First-principles data

TlVO3 in Pbcm, electrons by r²SCAN + spin-orbit coupling (remark: The electrons are so heavy that they may hop rather than move in bands, which the calculation assumes) => Seebeck coefficient S at room temperature and doping concentration 1e+18 cm⁻³ -735 μV/K, Seebeck coefficient S at room temperature and doping concentration 1e+19 cm⁻³ -537 μV/K, Seebeck coefficient S at room temperature and doping concentration 1e+20 cm⁻³ -341 μV/K, Seebeck coefficient S at room temperature and doping concentration 1e+21 cm⁻³ -161 μV/K
CaBiCuS3 in P2_1/m, No. 11, n-type carriers by HSE06 + spin-orbit coupling => Seebeck coefficient S at room temperature and doping concentration 1e+18 cm⁻³ -504 μV/K, Seebeck coefficient S at room temperature and doping concentration 1e+19 cm⁻³ -307 μV/K, Seebeck coefficient S at room temperature and doping concentration 1e+20 cm⁻³ -122 μV/K, Seebeck coefficient S at room temperature and doping concentration 1e+21 cm⁻³ -23 μV/K
BaSn2S3 in P2_1/m, No. 11, n-type carriers by r²SCAN + spin-orbit coupling => Seebeck coefficient S at room temperature and doping concentration 1e+18 cm⁻³ -519 μV/K, Seebeck coefficient S at room temperature and doping concentration 1e+19 cm⁻³ -321 μV/K, Seebeck coefficient S at room temperature and doping concentration 1e+20 cm⁻³ -128 μV/K
Ca2GaGeN in P21/m, electrons by r²SCAN + spin-orbit coupling (remark: The undoped crystal's own electrons and holes change the coefficient by 10 μV/K or more up to 10¹⁹ per cm³ at 300 K, up to 10²⁰ at 600 K and up to 10²⁰ at 900 K, and the second set's often at heavier doping and lower temperature too. Those values, of which some even have their sign reversed, hang on the gap, and on giving electrons and holes the same relaxation time. r2SCAN usually makes a gap too narrow. HSE06 gives these bands a gap of 0.42 eV) => Seebeck coefficient S at room temperature and doping concentration 1e+18 cm⁻³ 73 μV/K, Seebeck coefficient S at room temperature and doping concentration 1e+19 cm⁻³ -237 μV/K, Seebeck coefficient S at room temperature and doping concentration 1e+20 cm⁻³ -178 μV/K, Seebeck coefficient S at room temperature and doping concentration 1e+21 cm⁻³ -44 μV/K
K2AuBi in Cmcm, electrons by r²SCAN + spin-orbit coupling (remark: The undoped crystal's own electrons and holes change the coefficient by 10 μV/K or more up to 10¹⁸ per cm³ at 900 K, and the second set's often at heavier doping and lower temperature too. Those values hang on the gap, and on giving electrons and holes the same relaxation time. r2SCAN usually makes a gap too narrow. HSE06 gives these bands a gap of 1.28 eV) => Seebeck coefficient S at room temperature and doping concentration 1e+18 cm⁻³ -414 μV/K, Seebeck coefficient S at room temperature and doping concentration 1e+19 cm⁻³ -223 μV/K, Seebeck coefficient S at room temperature and doping concentration 1e+20 cm⁻³ -78 μV/K, Seebeck coefficient S at room temperature and doping concentration 1e+21 cm⁻³ -42 μV/K
ordered In0.5Ga0.5S in I4/mcm, No. 140, mobile holes (h⁺) by HSE06 + spin-orbit coupling => Seebeck coefficient S at room temperature and doping concentration 1e+18 cm⁻³ -29 μV/K, Seebeck coefficient S at room temperature and doping concentration 1e+19 cm⁻³ 105 μV/K, Seebeck coefficient S at room temperature and doping concentration 1e+20 cm⁻³ 140 μV/K, Seebeck coefficient S at room temperature and doping concentration 1e+21 cm⁻³ 43 μV/K
LaTa7O19 in P-6c2, holes by r²SCAN + spin-orbit coupling (remark: The holes are so heavy that they may hop rather than move in bands, which the calculation assumes) => Seebeck coefficient S at room temperature and doping concentration 1e+18 cm⁻³ 722 μV/K, Seebeck coefficient S at room temperature and doping concentration 1e+19 cm⁻³ 524 μV/K, Seebeck coefficient S at room temperature and doping concentration 1e+20 cm⁻³ 328 μV/K, Seebeck coefficient S at room temperature and doping concentration 1e+21 cm⁻³ 141 μV/K
Li2AuIn in F-43m, No. 216, mobile holes (h⁺) by HSE06 + spin-orbit coupling => Seebeck coefficient S at room temperature and doping concentration 1e+18 cm⁻³ 0 μV/K, Seebeck coefficient S at room temperature and doping concentration 1e+19 cm⁻³ 0 μV/K, Seebeck coefficient S at room temperature and doping concentration 1e+20 cm⁻³ 0 μV/K, Seebeck coefficient S at room temperature and doping concentration 1e+21 cm⁻³ 0 μV/K
Y4SnTe4 in C2/m, No. 12, mobile holes (h⁺) by r²SCAN + spin-orbit coupling (remark: The undoped crystal's own electrons and holes change the coefficient by 10 μV/K or more up to 10²⁰ per cm³ at 300 K, up to 10²⁰ at 600 K and up to 10²⁰ at 900 K, and the second set's often at heavier doping and lower temperature too. Those values, of which some even have their sign reversed, hang on the overlap, and on giving electrons and holes the same relaxation time. r2SCAN can close a real gap. HSE06 gives these bands no gap) => Seebeck coefficient S at room temperature and doping concentration 1e+18 cm⁻³ -33 μV/K, Seebeck coefficient S at room temperature and doping concentration 1e+19 cm⁻³ -32 μV/K, Seebeck coefficient S at room temperature and doping concentration 1e+20 cm⁻³ -16 μV/K, Seebeck coefficient S at room temperature and doping concentration 1e+21 cm⁻³ 17 μV/K
ZnS in P6_3mc, No. 186, mobile holes (h⁺) by r²SCAN + spin-orbit coupling => Seebeck coefficient S at room temperature and doping concentration 1e+19 cm⁻³ 367 μV/K
ZnAlON in Pmc21, holes by r²SCAN + spin-orbit coupling => Seebeck coefficient S at room temperature and doping concentration 1e+18 cm⁻³ 565 μV/K, Seebeck coefficient S at room temperature and doping concentration 1e+19 cm⁻³ 371 μV/K, Seebeck coefficient S at room temperature and doping concentration 1e+20 cm⁻³ 205 μV/K, Seebeck coefficient S at room temperature and doping concentration 1e+21 cm⁻³ 79 μV/K
In4Se3S in P63mc, electrons by r²SCAN + spin-orbit coupling => Seebeck coefficient S at room temperature and doping concentration 1e+18 cm⁻³ -252 μV/K, Seebeck coefficient S at room temperature and doping concentration 1e+19 cm⁻³ -97 μV/K, Seebeck coefficient S at room temperature and doping concentration 1e+20 cm⁻³ -23 μV/K
YbCd2Sb2 in P-3m1, holes by r²SCAN + spin-orbit coupling (remark: The undoped crystal's own electrons and holes change the coefficient by 10 μV/K or more up to 10²¹ per cm³ at 300 K, up to 10²¹ at 600 K and up to 10²¹ at 900 K, and the second set's often at heavier doping and lower temperature too. Those values, of which some even have their sign reversed, hang on the overlap, and on giving electrons and holes the same relaxation time. r2SCAN can close a real gap) => Seebeck coefficient S at room temperature and doping concentration 1e+18 cm⁻³ -46 μV/K, Seebeck coefficient S at room temperature and doping concentration 1e+19 cm⁻³ -46 μV/K, Seebeck coefficient S at room temperature and doping concentration 1e+20 cm⁻³ -46 μV/K, Seebeck coefficient S at room temperature and doping concentration 1e+21 cm⁻³ -52 μV/K
calcite-type ScBO3, mobile holes (h⁺) by HSE06 + spin-orbit coupling => Seebeck coefficient S at room temperature and doping concentration 1e+18 cm⁻³ 793 μV/K, Seebeck coefficient S at room temperature and doping concentration 1e+19 cm⁻³ 595 μV/K, Seebeck coefficient S at room temperature and doping concentration 1e+20 cm⁻³ 397 μV/K, Seebeck coefficient S at room temperature and doping concentration 1e+21 cm⁻³ 206 μV/K
Ca2ZnO3 in Immm, No. 71, n-type carriers by HSE06 + spin-orbit coupling => Seebeck coefficient S at room temperature and doping concentration 1e+18 cm⁻³ -366 μV/K, Seebeck coefficient S at room temperature and doping concentration 1e+19 cm⁻³ -179 μV/K, Seebeck coefficient S at room temperature and doping concentration 1e+20 cm⁻³ -53 μV/K
Nb2O3 in C2/c, No. 15, n-type carriers by r²SCAN + spin-orbit coupling (remark: The undoped crystal's own electrons and holes change the coefficient by 10 μV/K or more up to 10²¹ per cm³ at 300 K, up to 10²¹ at 600 K and up to 10²¹ at 900 K, and the second set's often at heavier doping and lower temperature too. Those values, of which some even have their sign reversed, hang on the overlap, and on giving electrons and holes the same relaxation time. r2SCAN can close a real gap. HSE06 gives these bands no gap) => Seebeck coefficient S at room temperature and doping concentration 1e+18 cm⁻³ 2 μV/K, Seebeck coefficient S at room temperature and doping concentration 1e+19 cm⁻³ 2 μV/K, Seebeck coefficient S at room temperature and doping concentration 1e+20 cm⁻³ 2 μV/K, Seebeck coefficient S at room temperature and doping concentration 1e+21 cm⁻³ 2 μV/K